Calculated properties

CaMn<sub>2</sub>Al<sub>2</sub> (I4/mmm) / DFT-r2SCAN / cell volume V 200.5 Å³ / number of formula units Z 2
Hf<sub>2</sub>Ti<sub>3</sub>C<sub>4</sub> (C2/m) / DFT-r2SCAN / cell volume V (Z = 2) 220.7 Å³
mercurous iodide (Fm-3m) / r2SCAN+D3(BJ) (remark: doubtful) / cell volume V 265.5 Å³ / number of atoms in the cell 8 / volume per atom 33.19 Å³
HfCoGa5 (P4/mmm) / r2SCAN+rVV10 / cell volume V 108.5 Å³ / number of atoms in the cell 7
Fe<sub>5</sub>Ge<sub>2</sub> (Ibam) / DFT-PBEsol / cell volume V (Z = 4) 332.1 Å³ / volume per atom 11.86 Å³
KSrRh<sub>3</sub>PtBi<sub>4</sub> (P4/nmm) / r2SCAN+rVV10 / cell volume V 498.6 Å³ / number of formula units Z 2
wurtzite CdO (P63mc) / DFT-PBEsol / cell volume V 65.18 Å³ / number of atoms in the cell 4
Y<sub>4</sub>ScSb<sub>5</sub> (I4/m) / DFT-r2SCAN / cell volume V 581.1 Å³ / number of formula units Z 2 / volume per atom 29.06 Å³
L12-ordered CuPt<sub>3</sub> / EAM (force field) / cell volume V (4 atoms) 55.66 Å³
Ca<sub>2</sub>Au<sub>4</sub>ZnGaIn<sub>2</sub> (C222) / DFT-HSE06 / cell volume V (Z = 2) 445.7 Å³
ZB gallium arsenide / WC / cell volume V 185.7 Å³ / number of formula units Z 4 / volume per atom 23.22 Å³
Fe<sub>2</sub>GaVO<sub>6</sub> (P1) / r2SCAN+U / cell volume V 110.1 Å³ / number of atoms in the cell 10
GaIn<sub>5</sub>N<sub>6</sub> (Cm) / DFT-PBE / cell volume V 367.7 Å³ / number of atoms in the cell 24 / volume per atom 15.32 Å³
La<sub>2</sub>Ti<sub>2</sub>SiO<sub>9</sub> (C2/m) / DFT-HSE06 / cell volume V (Z = 4) 695.6 Å³ / volume per atom 12.42 Å³
SrMgGe (Pnma) / DFT-PBE / cell volume V (12 atoms) 314.4 Å³ / volume per atom 26.20 Å³
Co<sub>3</sub>TlInO<sub>8</sub> (Cm) / DFT-r2SCAN / cell volume V (Z = 2) 277.4 Å³